Simulation summary

compound; space group; system; method; remark; result
hexagonal EuAg2Zn3; No. 191; -; r2SCAN; -; "Im ε_inter at ħω = 3 eV 7.1; Im ε_inter at ħω = 5 eV 5.8"
rhombohedral AgIn4SnS8; No. 160; -; r2SCAN; metallic, and in good metals electrons carry most of the heat; "B/G 3.54; compressional wave velocity 4.43 km s⁻¹; shear sound velocity 2.01 km s⁻¹; average sound velocity 2.26 km s⁻¹; Debye temperature (ΘD) 236 K; κph,min 0.58 W/(m K)"
orthorhombic Ba2RhPtIn6; No. 71; -; r2SCAN; -; "Ba 5d PDOS at EF (states/eV/Ba atom) 0.41; Rh 4d PDOS at EF (states/eV/Rh atom) 0.42; Pt 5d PDOS at EF (states/eV/Pt atom) 0.21; In 5s PDOS at EF (states/eV/In atom) 0.042; In 5p PDOS at EF (states/eV/In atom) 0.25"
monoclinic C6H5NS4; No. 14; -; HSE06; -; "calculated direct band gap 3.01 eV; calculated band gap including spin-orbit coupling 2.97 eV"
tetragonal HfNiIr2; No. 123; -; r2SCAN; -; "minimum hafnium–iridium bond distance d_min 2.72 Å; minimum nickel–iridium bond distance d_min 2.72 Å"
BiSbOS2; P4/nmm; -; HSE06+D3(BJ); -; E_form -0.73 eV/atom
monoclinic PbCu2(TeO3)2Cl2; No. 4; -; r2SCAN+U; -; "Vzz at the Pb nucleus -14.9 ×10²¹ V/m²; ηQ(Pb) 0.50"
tetragonal LaPtP; No. 109; -; r2SCAN; -; "P 3p orbital occupancy per atom 3.7; occupied P 3p band centre relative to EF -3.78 eV"
LiTaWO6; R3; -; r2SCAN+rVV10; -; "modulus of rigidity 63 GPa; Young's modulus (Y) 156 GPa"
rhombohedral Sn2MoSiO6; No. 146; -; r2SCAN+rVV10; -; "density 5.170 g/cc; average distance from each atom to its closest neighbor 1.884 Å; lattice parameter along the a axis 5.005 Å; average of the 6 shortest interatomic distances from the Mo site 2.012 Å"
CsAl(NH2)4; P4/n; -; r2SCAN+rVV10; -; "mean on-site interatomic force constant (IFC) for Cs 35 N/m; mean on-site interatomic force constant (IFC) for Al 411 N/m; mean on-site interatomic force constant (IFC) for N 609 N/m; mean on-site interatomic force constant (IFC) for H 261 N/m"
SrCaPd2As2; P-3m1; -; r2SCAN; -; "CIE L* 71; CIE a* -4; b* 5; metric chroma C*ab 6"
orthorhombic RbZrVF7; No. 63; -; r2SCAN+U; -; splitting between the top valence band and the next same-spin band 0.13 eV
monoclinic Rb2MnP2S6; No. 14; -; r2SCAN+rVV10; -; compression modulus 22 GPa
tetragonal ZnMn4Fe3N8; No. 115; -; r2SCAN; -; "modulus of rigidity 54 GPa; Young's modulus (Y) 146 GPa"
largely disordered IrLu/HfO2 stack; -; -; r2SCAN with HSE06 band edges; "a learned potential made the glass; doubtful"; φBp 4.338 eV
orthorhombic Dy3Cu4Ge4; No. 71; -; r2SCAN; -; energy below which phonons contribute half of the electrical resistivity at 77 K 12 meV
BaZnInGa2; Imm2; -; r2SCAN; -; E_form -0.45 eV/atom
rhombohedral K2NaPu3O12; No. 166; -; r2SCAN shifted to the HSE06 gap; -; "long-wavelength refractive index 2.18; optical permittivity ε_opt 4.75; real part of the complex refractive index at 589 nm 2.36; birefringence Δn at long wavelengths 0.194; Δn(589 nm) 0.368; E_onset (direct absorption, α = 1/μm) 2.90 eV"
antiperovskite Nd3InC; -; -; r2SCAN; 4f levels left out; calculated electronic band gap 0.00 eV
R-phase NiTi; No. 147; uniaxial ε_[0001] = +1%, ε⊥ = 0; r2SCAN; -; "DOS within ~0.4 eV of EF 1.079 states/eV per atom; E_strain 0.823 meV/atom; uniaxial normal stress (compression negative) 1.968 GPa"
Cmc21 Si2N2O(110) on I4/mmm Ba4Sb2O(101); -; -; r2SCAN+rVV10; -; "work of separation (WoS) 2.36 J/m2; minimum interfacial distance 1.60 Å; interface dipole Δ 2.73 eV"
tetragonal BePbN2; No. 122; -; HSE03; -; calculated Eg^dir 1.012 eV
Pd20Te7(11-20)/bcc W(110) interface; -; -; r2SCAN+rVV10; -; "work of separation (WoS) 3.91 J/m2; minimum interfacial distance 2.60 Å; work function of Pd20Te7 minus that of W -0.104 eV"
Cr5Si3; I4/mcm; -; r2SCAN; -; "Cr RMS displacement per axis at 0 K 0.039 Å; Si RMS displacement per axis at 0 K 0.045 Å"
orthorhombic Ba3In2P4; No. 58; -; r2SCAN+rVV10; -; average electron effective mass 0.28 m_0
trigonal LaYIrO6; No. 163; -; r2SCAN; -; "E above hull 64 meV/atom; E_coh 6.01 eV/atom; density 6.46 g/cc; heat of formation with spin-orbit effects included -2.437 eV/atom"
monoclinic Y2CuFeO6; No. 14; -; r2SCAN+U; -; "site-resolved magnetic moment (Cu) -0.91 Bohr magnetons; site-resolved magnetic moment (Fe) 3.80 Bohr magnetons"
Ba4ScNb3O12; Im-3m; -; r2SCAN; -; "small-sphere absorption in water over the 400–700 nm range 1.7 μm²/μm³; small-sphere absorption in water over the 700–1350 nm range 27 μm²/μm³"
Cu3Nb2O6; P6/mmm; no spin; r2SCAN; -; "density 4.86 g/cc; E_coh 5.62 eV/atom; electronic DOS g(EF) 0.22 per eV per atom"
triclinic CuGe2O5; No. 2; -; AK13; -; magnetic moment per atom 0.12 μB/atom
ZnxCu1−xO (x = 0.938); No. 186; disordered solid solution; r2SCAN; -; mean atomic volume 11.8 Å3/atom